Within r2SCAN+D3(BJ)-ATM, rock-salt CaTe (Fm-3m) is found to have a volume of the conventional unit cell of 255.1 Å³ and a number of atoms in the cell of 8.
Within PBEsol, tetragonal yttrium oxyfluoride is found to have a volume of the conventional unit cell of 77.82 Å³ and a number of atoms in the cell of 6.
Within r2SCAN, RhTi$_3$Se$_6$ (R-3, No. 148) is found to have a volume of the conventional unit cell (hexagonal axes, 30 atoms) of 595.5 Å³.
MgZn5STe5 (Pm) was studied in r2SCAN, where its volume of the conventional unit cell equals 331.4 Å³ and its number of formula units Z equals 1.
Within rev-vdW-DF2, AlSCl (R3m, No. 160) is found to have a volume of the conventional unit cell (hexagonal axes, Z = 3) of 208.0 Å³.
Within r2SCAN+U+rVV10, Na$_2$WOF$_6$ (Cm, No. 8) is found to have a volume of the conventional unit cell (20 atoms) of 271.6 Å³.
Within HSE06, CaCO$_3$ (calcium carbonate) (P2$_1$2$_1$2$_1$, No. 19) is found to have a volume of the conventional unit cell of 248.6 Å³, a number of atoms in the cell of 20 and a volume per atom of 12.43 Å³.
Within PBEsol, SmLa (Pm-3m) is found to have a volume of the conventional unit cell of 67.57 Å³ and a number of atoms in the cell of 2.